Within B3LYP, green phase Y-211 is found to have a cell volume V of 508.3 Å³, a number of atoms in the cell of 36 and a volume per atom of 14.12 Å³.